compound	space group	method	magnetocrystalline anisotropy (MCA) [meV per magnetic atom]	magnetic hardness parameter	magnetic polarization J (spin only) [T]
Mn6Co5Zn	Cmmm	r2SCAN + spin-orbit coupling	0.010	0.19	2.14